DFT results

formula, space group, case, method, remark, result
ScIn2Al, P4/mmm, -, r²SCAN, -, imaginary part of the interband dielectric function at 3 eV 13; imaginary part of the interband dielectric function at 5 eV 8.1
SrTa4O11(10-12)/TiS3(001) interface, -, -, r2SCAN+rVV10, -, minimum atom–atom distance between film and substrate 2.66 Å
triclinic Cu12Al4Ge3SiS20(1 2 0) surface, No. 1, -, r²SCAN, may be polar, surface energy γ 0.55 J m-2
orthorhombic BaAu2PbTe4, No. 23, cell parameters taken from BaAu2GeTe4, PET-MAD-S 1.6 (machine-learned potential), doubtful: it relaxed to a cell whose proportions differ from the given one's by over 8%; without LO-TO splitting, ω_max(Γ) 178 cm⁻¹